With DSH, we obtain for sodium lanthanum oxide (space group R3m) a theoretical minimum direct band gap of 6.786 eV.
Calculations on C6H2B2Cl2S4 (space group P-1) (at 2 GPa) with vdW-DF3-opt2 yield a theoretical minimum direct band gap of 3.115 eV.